We ran DFT (PBEsol) on Cs₄HF₃ [Pm3̄m] and found that its average high-frequency dielectric constant is 2.681, its isotropically averaged linear thermal expansion coefficient (TEC) at 300 K is 38.38 10⁻⁶/K, its Grüneisen parameter at 300 K is 1.742, its isobaric heat capacity Cp at T = 300 K is 194.56 J/(mol K), its entropy at 298.15 K is 351.20 J/(mol K) and its isotropically averaged refractive index n(λ → ∞) is 1.637.
We ran PBEsol, quasi-harmonic to first order, at constant pressure, with the electrons' part, if any on Dy₂Cu₂As [P6₃/mmc] and found that its isobaric heat capacity Cp at 300 K (PBEsol) is 123.5 J/(mol K).